ZnSe (space group P63mc) by DFT-r2SCAN => static dielectric constant 9 [observed: ZnSe (F-43m): static permittivity 9.1 (unclamped)]
CuNiV4O12 (space group C2) by r²SCAN+U => average volume per atom 13 A^3/atom
Mo(111) (Im-3m)/GeSe(100) (Pnma) by r²SCAN+rVV10 (remark: this method failed a lab check: work of separation) => ideal work of separation (W_sep) 2.83 J m-2
Rb2NaYCl6 (space group P21/c) by r²SCAN+rVV10 shifted to the HSE06 gap => photon energy hν at the 1 per micron onset of direct absorption 6.84 eV, calculated blueshift of the absorption onset from the bandgap 0.10 eV, photon energy hν at the 10 per micron onset of direct absorption 6.94 eV, α_direct at λ = 589 nm 0.00 per μm, η_max of an ideal 0.5 μm thick solar cell (direct transitions only) 0.0 %